Within HSEsol, Mn₃Fe₉Co₂Ni in Cm (remark: another spin order may be lower) is found to have a magnetic moment of 40.11 μB per formula unit.
Within r2SCAN, AgMnInTe₃ in I-42d is found to have a magnetic moment of 0.00 μB per formula unit.
WPtNi in P4/nmm was studied in LDA, where its magnetic moment equals 0.47 μB per formula unit.
PdNi3 in Cmmm was studied in revPBE (remark: another spin order may be lower), where its magnetic moment equals 2.31 μB per formula unit.
Fe₃Ni₄Al in I4/mmm was studied in PBEsol, where its magnetic moment equals 9.11 μB per formula unit.
Within r2SCAN, BaMg₂Bi₂ in P-3m1 is found to have a magnetic moment of 0.00 μB per formula unit.
Within r2SCANh, Mg₂SnGeP₄ in I-4 is found to have a magnetic moment of 0.00 μB per formula unit.
Within r2SCAN, Sc6O5 in C2/m is found to have a magnetic moment of 0.00 μB per formula unit.
Within OFR2, CrCo2Ge in P4/mmm is found to have a magnetic moment of 4.00 μB per formula unit.
Within r2SCAN+U, NiFe2SiO6 in P-3 is found to have a magnetic moment of 0.00 μB per formula unit.
Within PBE, K₂CrMoO₂F₄ in C2/m is found to have a magnetic moment of 0.00 μB per formula unit.
Within PBE, ZnGa₂ in P4/mmm is found to have a magnetic moment of 0.00 μB per formula unit.
Within r2SCAN+rVV10, InTa₄Te₆Se₂ in Imm2 is found to have a magnetic moment of 1.00 μB per formula unit.
Y16Rh15Cd in Fm-3m was studied in r2SCAN, where its magnetic moment equals 0.00 μB per formula unit.
Within BLYP, cubic perovskite rubidium cobalt fluoride (remark: in its own antiferromagnetic order) is found to have a magnetic moment of 0.00 μB per formula unit.
rutile nickel(II) fluoride was studied in PBE+D3 (remark: D3 may have made this false; in its own antiferromagnetic order), where its magnetic moment equals 0.00 μB per formula unit.